formula; symmetry; theory; formation energy [eV per atom]
orthorhombic GaHg2CsSe4; I222; LDA; -0.6